Computed values

Task: estimate the r2SCAN+U+rVV10 result for vanadyl molybdate (space group P4/n) (at a temperature of 600 K).
Answer: cubic anharmonic force as a percentage of the harmonic force at classical thermal displacements 20, four-phonon share of heat-carrying phonon scattering in per cent 15 and percentage contribution of tunneling to thermal conductivity 17

Task: estimate the r2SCAN+rVV10 result for LaRhSb₂ (space group P4/nmm).
Answer: Re(ε) at 633 nm -2.2 and ε″(633 nm) 13